Simulation summary

r2SCAN run on Ir3Y2Si(01-15) surface (No. 166) finished: E_vac − E_F = 3.5 eV
r²SCAN shifted to the HSE06 gap + SOC run on BiLaK2O4 (No. 10) finished: theoretical onset energy in excess of the band gap E_g = 0.49 eV, threshold energy for direct absorption of 10 per micrometer = 3.84 eV, direct absorption coefficient at 589 nm = 0.00 per μm, ideal solar cell efficiency for a 0.5 μm thick absorber with direct absorption only = 3.8 %
BEEF-vdW run on AlLuZnTe4 (No. 82) finished: ΔE_f = -0.6 eV per atom
r2SCAN run on post-aragonite strontium carbonate finished: ΔE_f = -2.4 eV per atom [lab value: SrCO3 (strontianite, Pnma): formation enthalpy = -291.9 kcal/mol (298 K)]
PET-OMat-S (machine-learned potential) run on RhIrMnW (No. 119) (remark: not the ground state) finished: ΔE_f = -0.2 eV per atom
HSE06 run on GaSbI (No. 12) finished: theoretical energy band gap = 1.2 eV
r2SCAN run on ZnCaCsF6 (No. 12) finished: net magnetization = 0.1 μB per atom
OFR2 run on tetragonal trinickel phosphide finished: net magnetization = 0.0 μB per atom
r2SCAN run on GaPu (No. 71) finished: density of states at the Fermi level with spin-orbit coupling = 1.45 per eV per atom
r2SCAN run on Zn9Pt2Sr (No. 141) finished: elastic stiffness constant C11 = 127 GPa, elastic stiffness constant C12 = 100 GPa, elastic stiffness constant C13 = 61.2 GPa, elastic stiffness constant C33 = 176 GPa, elastic stiffness constant C44 = 28.6 GPa, elastic stiffness constant C66 = 26.2 GPa
r2SCAN run on L10 MnGa (P4/mmm), Mn 2p core level, reference: ferromagnetic MnP, in space group 62 finished: XPS binding energy referenced to E_F = 638.41 eV, core-level shift (CLS) = -0.29 eV, initial-state core-level shift = -0.71 eV, BE shift due to core-hole screening = 0.43 eV
r2SCAN run on Rh3FeV2 (No. 65) finished: mean atomic volume = 13 A^3/atom
r²SCAN+rVV10 run on C20H39N5O7 (P1) finished: electron effective mass m_n* (density of states) = 12 m0, CB effective density of states at room temperature = 9.8e+20 per cm³, energy difference between the first and second conduction bands = 0.10 eV, hole effective mass m_p* = 12 m0, hole density-of-states effective mass = 6.9 m0, N_v at room temperature = 4.5e+20 per cm³
r²SCAN + SOC run on BiLaO4 (No. 88) finished: σ/τ (undoped, 900 K) = 0.00054 ×10¹⁸ per Ω m s
r²SCAN+rVV10 run on AgTeSe2 (No. 123) finished: Ag–Se nearest-neighbor distance = 2.84 Å, Te–Se nearest-neighbor distance = 2.84 Å
r2SCAN run on Al2Cu3PdHf2 (No. 115) finished: 3p orbital population per Al atom (occupied states) = 2.7, mean energy of the filled aluminum 3p states measured from the Fermi level = -3.46 eV
r²SCAN+rVV10 run on CoK6Se4 (No. 186) finished: V_zz(Co) = -0.49 ×10²¹ V/m², asymmetry parameter of the electric field gradient at Co = 0.00, Co quadrupolar coupling constant C_Q (absolute value) = 5.03 MHz, highest zero-field quadrupole resonance frequency of the Co nuclei = 1.08 MHz
r²SCAN+U run on NpInRbCl6 (No. 102) finished: average Rb Bader charge = 0.89 e, average In Bader charge = 0.86 e, average Np Bader charge = 2.36 e, average Cl Bader charge = -0.68 e
r2SCAN run on CsAgOsO4 (I-4), on the lattice of CsNaOsO4 (remark: without LO-TO splitting) finished: highest optical phonon frequency at Γ = 869 1/cm
HSE06 + SOC run on Cd2Na14O9 (No. 147), p-type transport (remark: The holes are so heavy that they may hop rather than move in bands, which the calculation assumes) finished: Seebeck coefficient at 900 K and a carrier concentration of 1e+18 cm⁻³ = 934 μV/K, Seebeck coefficient at 900 K and a carrier concentration of 1e+19 cm⁻³ = 736 μV/K, Seebeck coefficient at 900 K and a carrier concentration of 1e+20 cm⁻³ = 537 μV/K, Seebeck coefficient at 900 K and a carrier concentration of 1e+21 cm⁻³ = 339 μV/K
r2SCAN run on TaMoRuPt (Pmmm) finished: theoretical energy band gap = 0.0 eV
r2SCAN run on Ca2CuP2O8 (No. 12) finished: elastic stiffness constant C46 = 5.0 GPa
r2SCAN run on CuErSb2 (No. 129) finished: bare intraband plasma frequency ħω_p = 5.09 eV, smallest principal value of unscreened ħω_p = 2.40 eV, lowest bulk plasmon energy = 15.49 eV, solar-weighted absorptance of an optically thick sample = 45 %, visible transmittance T_vis at a film thickness of 10 nm = 26 %, width of the hyperbolic region = 0.00 eV
r²SCAN+rVV10 run on Ag2CdSnSe2S2 (Fmm2), neutral S vacancy, S-rich finished: formation energy before relaxation = 2.79 eV, ΔM_tot = 0.0 μB
r²SCAN with HSE06 band edges run on CdSO4·H2O (P21/c), O vacancy, site 4e at 0.28 0.1 0.23 (remark: further charges may be stable) finished: (+2/0) thermodynamic transition level above the valence band edge = 2.48 eV, (+2/0) thermodynamic transition level below the conduction band edge = 3.14 eV
r²SCAN+rVV10 run on amorphous germanium-silicon-tellurium-selenium (28 at.% Ge, 17 at.% Si, 29 at.% Te and 26 at.% Se) (remark: a learned potential made the glass) finished: harmonic vibrational heat capacity per unit mass at 100 K = 0.202 kJ/(kg K), harmonic vibrational heat capacity per unit mass at 150 K = 0.240 kJ/(kg K), harmonic vibrational heat capacity per unit mass at 200 K = 0.261 kJ/(kg K), harmonic vibrational heat capacity per unit mass at 250 K = 0.273 kJ/(kg K), harmonic vibrational heat capacity per unit mass at room temperature = 0.281 kJ/(kg K), harmonic vibrational heat capacity per unit mass at 400 K = 0.290 kJ/(kg K)
r2SCAN run on HfSiS (P4/nmm) finished: absorptive part ε_2 of the interband dielectric function averaged from 800 to 2500 nm = 12
r2SCAN run on ZrY2N3 (No. 12) finished: lowest plasma energy ħω_p over all polarisations = 5.12 eV, median-to-maximum ratio of the plasma frequencies along the three principal axes = 0.98, solar absorptance α_s (flat surface) = 42 %, visible light transmittance of a film 10 nm thick = 94 %, quasi-static Q_LSPR (−ε_1/ε_2) at 633 nm = 0.70, R at 633 nm = 37 %
BLYP run on Bi2Co2VTi (No. 115) finished: mean atomic volume = 19 A^3/atom
r²SCAN + SOC run on PbHfS3 (Pnma), electrons finished: Seebeck coefficient at 900 K and a carrier concentration of 1e+18 cm⁻³ = -709 μV/K, Seebeck coefficient at 900 K and a carrier concentration of 1e+19 cm⁻³ = -511 μV/K, Seebeck coefficient at 900 K and a carrier concentration of 1e+20 cm⁻³ = -314 μV/K, Seebeck coefficient at 900 K and a carrier concentration of 1e+21 cm⁻³ = -124 μV/K
r2SCAN run on Mn3CrS6 (R-3), (11-26) surface, ending in 2 S over S finished: surface formation energy = 0.5 J m-2
r²SCAN+rVV10 run on C15H23NO (No. 5) finished: V_zz(O) = -17.0 ×10²¹ V/m², asymmetry parameter of the electric field gradient at O = 0.85, O quadrupolar coupling constant C_Q (absolute value) = 10.5 MHz, highest zero-field quadrupole resonance frequency of the O nuclei = 2.86 MHz, V_zz(N) = -8.67 ×10²¹ V/m², asymmetry parameter of the electric field gradient at N = 0.69